{"formula": "SnPd5Si", "sg": "P4/mmm", "xc": "r²SCAN", "phonon energy ħω below which 50% of the resistivity ρ(77 K) arises [meV]": 10}
{"formula": "3C-silicon carbide", "sg": "F-43m", "xc": "DD-RSH-CAM", "calculated energy by which the lowest direct gap exceeds the band gap with the DD-RSH-CAM functional [eV]": 3.50}
{"formula": "C4H14CdCl4N2", "sg": "P21/c", "case": "(001) surface, ending in HCl over H", "xc": "r2SCAN+rVV10", "vertical relaxation of surface hydrogen (negative towards the centre of the slab) [Å]": -0.05, "vertical relaxation of surface chlorine (negative towards the centre of the slab) [Å]": -0.40}
{"formula": "Eu2Ba2SbAsO", "sg": "I4mm", "xc": "HSE06", "calculated bandgap [eV]": 0.2}
{"formula": "Ir2Nb2Mg", "sg": "P4/mbm", "case": "(100) slab, 11.5 Å film", "xc": "r²SCAN", "WF [eV]": 4.1}
{"formula": "ZnHg3PbS5", "sg": "R3m", "xc": "r²SCAN", "harmonic average of the effective mass of holes over crystal directions [m_0]": 0.233}
{"formula": "BiGaAu2", "sg": "Pmmn", "xc": "r²SCAN", "Bi 6s electron count per atom (filled states)": 1.9, "centre of gravity of the occupied Bi 6s states with respect to the Fermi energy [eV]": -10.99, "Bi 6p electron count per atom (filled states)": 3.2, "centre of gravity of the occupied Bi 6p states with respect to the Fermi energy [eV]": -3.15}
{"formula": "Cu4Sc3", "sg": "I4/mmm", "xc": "rev-vdW-DF2", "density of electronic states g(E) within roughly 0.2 eV on either side of the Fermi level [states/eV per atom]": 0.700, "spin polarisation near the Fermi level [%]": 35.16, "largest local spin magnetic moment μ_spin [μ_B]": 0.264}
{"formula": "Ti2NiPdSn2", "sg": "Pm", "xc": "r²SCAN", "electron DOS effective mass [m_0]": 0.93, "effective density of states at the conduction band edge at room temperature [per cm³]": 2.2e+19, "spacing of the two lowest CBs [eV]": 0.16, "hole effective mass mp* [m_0]": 1.8, "valence band DOS mass [m_0]": 2.9, "valence-band effective DOS at room temperature [per cm³]": 1.2e+20}
{"formula": "Nb3Mo2Ru", "sg": "Cmmm", "xc": "r²SCAN", "Nb 4d electron count per atom (filled states)": 4.1, "centre of gravity of the occupied Nb 4d states with respect to the Fermi energy [eV]": -2.55, "Mo 4d electron count per atom (filled states)": 5.3, "centre of gravity of the occupied Mo 4d states with respect to the Fermi energy [eV]": -2.22, "Ru 4d electron count per atom (filled states)": 7.2, "centre of gravity of the occupied Ru 4d states with respect to the Fermi energy [eV]": -2.97}
{"formula": "IrFeTaTi", "sg": "F-43m", "xc": "r²SCAN", "interband part of Im ε(ω) at a photon energy of 0.5 eV": 61, "interband part of Im ε(ω) at a photon energy of 0.75 eV": 30, "interband part of Im ε(ω) at a photon energy of 1 eV": 42, "interband part of Im ε(ω) at a photon energy of 1.25 eV": 39, "interband part of Im ε(ω) at a photon energy of 1.5 eV": 32, "interband part of Im ε(ω) at a photon energy of 2 eV": 23}
{"formula": "LaInO3/SrZrO3 heterostructure (substrate: PrScO3(001))", "xc": "a dielectric-dependent hybrid+SOC", "valence band discontinuity ΔEv (positive if higher in the first layer) [eV]": 0.709, "calculated band gap of the first layer [eV]": 4.899, "calculated band gap of the second layer [eV]": 5.876}